DFT results

NaSbO₃/NaTaO₃ (substrate: SrTiO₃(001)) | a dielectric-dependent hybrid + SOC (remark: this method failed a lab check: barrier for electrons) | conduction band offset (second layer relative to the first layer) 1.51 eV
FeS2O6 (P-1), at 300 K | r²SCAN+U | 3rd-order/2nd-order force ratio in percent for thermal displacements with classical statistics 14
amorphous Ge31Sb23Se25Te21 | r²SCAN+rVV10 (remark: a learned potential made the glass; this method failed its lab check; its conductivities tend to be low) | vibrational thermal conductivity at 100 K in the Allen–Feldman model 0.155 W m⁻¹ K⁻¹ | vibrational thermal conductivity at 150 K in the Allen–Feldman model 0.163 W m⁻¹ K⁻¹ | vibrational thermal conductivity at 200 K in the Allen–Feldman model 0.166 W m⁻¹ K⁻¹ | vibrational thermal conductivity at 250 K in the Allen–Feldman model 0.167 W m⁻¹ K⁻¹ | vibrational thermal conductivity at 400 K in the Allen–Feldman model 0.169 W m⁻¹ K⁻¹ | vibrational thermal conductivity at 500 K in the Allen–Feldman model 0.169 W m⁻¹ K⁻¹
Sc3ZrN (R3m) | r²SCAN (remark: the magnetic order is undecided) | magnetic moment 0.20 μ_B/atom
Ba₂IrTaO₆ (Fm3̄m, #225) | r²SCAN | single-axis rms displacement u_rms (Ba, 0 K) 0.034 angstrom | single-axis rms displacement u_rms (Ir, 0 K) 0.024 angstrom | single-axis rms displacement u_rms (Ta, 0 K) 0.025 angstrom | single-axis rms displacement u_rms (O, 0 K) 0.055 angstrom
Ti₂Mo₂GeSi (P4mm, #99) | SevenNet-l3i5 (machine-learned potential) | C11 203.4 GPa | C12 213.2 GPa | C13 102.6 GPa | C33 326.5 GPa | C44 87.36 GPa | highest Γ-point phonon frequency of the simulation cell 380.9 cm-1
In₄CdS₃ (P2/c, #13) | MGGAC | electronic density of states near the Fermi level (within about 0.4 eV) 0.264 states/eV per atom
NbSbTe (P4/nmm, #129) | PBEsol+DMFT | maximum dynamically screened moment of a d shell in the paramagnetic state 0.404 Bohr magnetons | highest instantaneous on-site magnetic moment of the d electrons 1.815 Bohr magnetons | quasiparticle mass enhancement 1.273
Y3PtGe2 (Pnma) | r²SCAN | first-neighbor distance r(Pt–Ge) 2.61 angstrom | first-neighbor distance r(Y–Pt) 2.87 angstrom
Ni₂Al₂Si (Pmmn, #59) | r²SCAN | spectral position of the reflectivity minimum 600 nm | R at the reflectance dip 34 %
CaZn₂(O₂)(PO₄)₂ (C2/c, #15) | r²SCAN shifted to the HSE06 gap | threshold energy for direct absorption of 1 per micrometer 3.45 eV | computed absorption threshold measured from the band-gap energy 0.00 eV | threshold energy for direct absorption of 10 per micrometer 7.78 eV | coefficient of direct absorption for 589 nm light 0.00 per μm | theoretical maximum power conversion efficiency of a 0.5 μm thick solar cell from direct absorption 1.2 %
HfTiBiP (P3̄m1, #164) | r²SCAN | real permittivity ε′ at 633 nm 3.1 | ε″(633 nm) 17